{"formula": "Li3TiCl6", "sg": "#51", "xc": "r2SCAN meta-GGA", "unit-cell volume (Z = 2) [Å³]": 404.6}
{"formula": "hexagonal La2O2S", "sg": "P-3m1", "xc": "r2SCAN meta-GGA", "unit cell volume [Å³]": 99.20, "number of formula units Z": 1, "volume per atom [Å³]": 19.84}
{"formula": "PdPtGeSi", "sg": "Pmn21", "xc": "DFT (PBEsol)", "conventional cell volume [Å³]": 123.3, "number of formula units Z": 2}
{"formula": "Li13Cr3Mn2Si10HF10", "sg": "#99", "xc": "r2SCAN meta-GGA", "cell volume V (Z = 1) [Å³]": 393.1}
{"formula": "MgSnN2", "sg": "Ima2", "xc": "MACE-MPA-0 (machine-learned potential)", "volume of the unit cell (Z = 4) [Å³]": 273.8}
{"formula": "cubic zirconium(III) nitride", "xc": "r2SCAN meta-GGA", "unit cell volume (8 atoms) [Å³]": 96.55}
{"formula": "Pd3Sn7Sb2", "sg": "#164", "xc": "DFT (PBE)", "cell volume (Z = 1) [Å³]": 303.2}
{"formula": "Cu2STe", "sg": "#99", "xc": "PBE+D3", "cell volume [Å³]": 74.48, "number of formula units Z": 1, "volume per atom [Å³]": 18.62}
{"formula": "Sr2YTaO6", "sg": "P21/c", "xc": "r2SCAN+D4", "unit-cell volume (Z = 2) [Å³]": 280.2}
{"formula": "CdHg5SSe5", "sg": "P3m1", "xc": "PET-MAD-S 1.6 (machine-learned potential)", "conventional cell volume (12 atoms) [Å³]": 348.3, "volume per atom [Å³]": 29.03}
{"formula": "LaYMn2Ru2P4", "sg": "#21", "xc": "HISS", "cell volume (Z = 2) [Å³]": 308.6}
{"formula": "ZrSn2S6", "sg": "P-31c", "xc": "rev-vdW-DF2", "conventional cell volume (18 atoms) [Å³]": 417.4}
{"formula": "Cu2GeSe3 (copper germanium selenide)", "sg": "#9", "xc": "DFT (PBEsol)", "unit cell volume [Å³]": 510.7, "number of atoms in the cell": 24}
{"formula": "CsV2MoO8", "sg": "#2", "xc": "r2SCAN+U", "cell volume V [Å³]": 219.0, "number of atoms in the cell": 12, "volume per atom [Å³]": 18.25}
{"formula": "Ca5P8", "sg": "#12", "xc": "optPBE-vdW", "unit cell volume [Å³]": 592.2, "number of atoms in the cell": 26}
{"formula": "Sc3Ru2Al", "sg": "#123", "xc": "r2SCAN meta-GGA", "unit cell volume [Å³]": 104.4, "number of atoms in the cell": 6}